Calculations on a ZrAg/AlGaN2(0001) Schottky junction with r2SCAN with HSE06 band edges (remark: this method failed its lab check) yield an n-type SBH of 1.72 eV and a p-type SBH of 2.46 eV.

With DFT (LDA), we obtain for SrPdF6 (R-3) a m_e* of 3.00 mₑ.

With DFT-r2SCAN, we obtain for Zr2GaSi (P21/m) an elastic tensor component C11 of 286 GPa, an elastic tensor component C12 of 59.2 GPa, an elastic tensor component C13 of 77.0 GPa, an elastic tensor component C22 of 250 GPa, an elastic tensor component C23 of 96.7 GPa and an elastic tensor component C33 of 213 GPa.

With DFT-r2SCAN, we obtain for Ba3InAlSn2 (Imm2) a per-atom electron population of the occupied Al(3p) states of 2.5, a centroid of the occupied Al 3p PDOS (E_F = 0) of -2.40 eV, a per-atom electron population of the occupied Sn(5s) states of 1.5, a centroid of the occupied Sn 5s PDOS (E_F = 0) of -7.12 eV, a per-atom electron population of the occupied Sn(5p) states of 3.7 and a centroid of the occupied Sn 5p PDOS (E_F = 0) of -1.68 eV.

Calculations on Ti2PdSi2 (C2/m) with DFT-r2SCAN yield a ΔE_f of -0.76 eV per atom.

With DFT-r2SCAN, we obtain for ordered KGa0.75Al0.25O2 (Pca21) (temperature: 300) a Γ_4ph/Γ_total of heat-carrying phonons at room temperature (r2SCAN, BTE) of 28.2 % and a thermal-conductivity-weighted median phonon mean free path at room temperature from r2SCAN BTE calculations of 12.0 nm.

With r2SCAN+D3(BJ), we obtain for a 2D form of GaSeF (Pnnm) (2 ML) a cleavage energy of 0.40 J/m2.

With DFT-HSE06, we obtain for a randomly mixed alloy of BaZrxTi1−xO3 (x = 0.619) (Pm-3m) a theoretical electronic band gap of 4.15 eV.

With DFT-r2SCAN, we obtain for Ag2ScSn3Se6 (C2/m) a ⟨ε_2^inter⟩ (800–2500 nm) of 6.3.

Calculations on Na2CdSi2S6 (Cc) with DFT-r2SCAN yield a theoretical electronic band gap of 3.54 eV.

With DFT-r2SCAN, we obtain for Hf4NiIr (I422) an average Bader volume of Hf of 17.4 Å^3, an average Bader volume of Ni of 17.9 Å^3 and an average Bader volume of Ir of 25.1 Å^3.

With DFT-r2SCAN, we obtain for Y4Co3C5 (C2/m) a distance between nearest carbon atoms of 1.35 angstrom, a distance between the nearest cobalt and carbon atoms of 1.77 angstrom and a distance between the nearest yttrium and carbon atoms of 2.39 angstrom.

With r2SCAN + SOC, we obtain for hole transport in orthorhombic silver sulfate (Fddd) a (S²σ/τ)_max at room temperature of 19 ×10¹⁰ W/(m K² s), a (S²σ/τ)_max at T = 600 K of 32 ×10¹⁰ W/(m K² s) and a (S²σ/τ)_max at T = 900 K of 36 ×10¹⁰ W/(m K² s).

With r2SCAN+U, we obtain for Ba3Sn2MoO9 (C2/m) an elastic tensor component C44 of 101 GPa, an elastic tensor component C55 of 101 GPa, an elastic tensor component C66 of 91.4 GPa, an elastic tensor component C15 of -4.5 GPa, an elastic tensor component C25 of 3.6 GPa and an elastic tensor component C35 of 8.2 GPa.

With r2SCAN+rVV10, we obtain for Ca5AgCl12 (C2/m) an effective density of states for holes at room temperature of 1e+21 per cm³, a valence-band separation E_v1 − E_v2 within the VBM spin channel of 0.49 eV and an energy spacing ΔE between the α- and β-spin valence-band tops of 0.12 eV.

Calculations on SrNi(SO4)2 (R-3) with DFT-HSE06 yield a high-frequency dielectric constant ε_∞ of 2.82, an index of refraction (n) of 1.68, a birefringence Δn of 0.023, a reflectance R (hν < E_g) of 0.064 and an electronic polarizability volume of 12.6 Å³ per formula unit.

With r2SCAN+rVV10 with HSE06 band edges, we obtain for a F dopant on an O site in ZnMoTeO6 (P21212) (multiplicity 4, Wyckoff letter c, fractional position 0.22, 0.67, 0.11) an E(+/0) - E_VBM of 3.32 eV, an E_CBM - E(+/0) of 0.81 eV, an E(0/-) - E_VBM of 3.35 eV and an E_CBM - E(0/-) of 0.78 eV.

Calculations on C10H12AgAsF6N4 (C2/c) with r2SCAN+rVV10 shifted to the HSE06 gap yield a refractive index in the long-wavelength limit of 1.72, a high-frequency dielectric constant ε_∞ of 2.97, a real refractive index (589 nm) of 1.77, a birefringence Δn at long wavelengths of 0.324, a 589 nm birefringence of 0.370 and an Abbe number V_d of 22.

Calculations on La3ZnGa2 (P-3m1) with DFT-r2SCAN yield a plasma energy ħω_p of 2.89 eV, an rms Fermi velocity ⟨v_F²⟩^(1/2) of 3.14 ×10⁵ m/s, a ρλ of 25.0 ×10⁻¹⁶ Ω m², a minimum plasma frequency of 2.86 eV, a maximum plasma frequency of 2.96 eV and a ρλ product along the best axis of 23.3 ×10⁻¹⁶ Ω m².

Calculations on Cs2GeP4O13 (P-1) with r2SCAN shifted to the HSE06 gap yield a n(589 nm) at 46° from the b axis of 1.59, a refractive index at 589 nm for light polarized at 37° to a of 1.59 and a RI at 589 nm (23° from the c axis) of 1.61.

With r2SCAN+U shifted to the HSE06 gap, we obtain for HgCo(CO3)2 (R-3) a refractive index in the long-wavelength limit of 1.88, a high-frequency dielectric constant ε_∞ of 3.55, a real refractive index (589 nm) of 1.92, a birefringence Δn at long wavelengths of 0.226, a 589 nm birefringence of 0.245 and an Abbe number V_d of 29.

With r2SCAN+SOC, we obtain for Sn6GeSi5 (Pm) an electronic DOS in a window of about ±0.4 eV centered on the Fermi energy of 0.055 states/eV per atom.

With DFT-r2SCAN, we obtain for RuCu3Si3 (P63/mmc) a mass density of 6.29 g/cm³, a formation energy ΔE_cp relative to the most competing phases of 247 meV atom⁻¹, a cohesion energy of 4.61 eV per atom and a DOS at the Fermi level of 0.30 per eV per atom.

Calculations on Zr3S2Se4 (P-3m1) with DFT-HSE06 yield a theoretical lowest direct bandgap of 1.504 eV.

Calculations on cubic Cu3VSe4(100) on a tetragonal Ag2ZnSnS4(001) substrate with r2SCAN+rVV10 yield a shortest distance across the interface of 2.30 angstrom.

With DFT-PBEsol, we obtain for LuCuO2 (P63/mmc) a ΔE_f of -2.40 eV per atom.

With DFT-r2SCAN, we obtain for the (110) facet of Li4UO5 (I4/m) (top layer Li, then O) a shift of the outer Li atoms toward the vacuum, relative to the slab midplane of -0.15 angstrom.

With DFT-r2SCAN, we obtain for HoCr2Ge2C (P4/mmm) a mass density of 8.08 g/cm³, a formation energy ΔE_cp relative to the most competing phases of 52 meV atom⁻¹ and a DOS at the Fermi level of 0.42 per eV per atom.

Calculations on FeCo2Ni2Pt (Amm2) (m/n superlattice, m = 1, n = 1) with PET-OMat-S (machine-learned potential) yield a G_H of 88.07 GPa, a Young's modulus E in the Hill approximation of 226.7 GPa, a max. Γ phonon freq. (computed cell) of 267.8 1/cm, a Poisson's ratio ν_H in the Hill approximation of 0.287, a longitudinal sound speed in the polycrystalline material of 5.096 km/s and a transverse sound velocity v_t of the polycrystalline aggregate of 2.785 km/s.

Calculations on Sr5Ga6O14 (P21/c) with DFT-HSE06 yield a mean atomic volume of 14.6 A^3/atom.

Calculations on Fe3CuPtNi7 (Pmmm) with SevenNet-0 (machine-learned potential) yield a bulk modulus B_0 of 166 GPa.

Calculations on Rb2CaSe2O8 (R-3m) (-2.25% biaxial strain in (0001), no Poisson relaxation) with DFT-r2SCAN yield a theoretical lowest direct bandgap of 4.664 eV.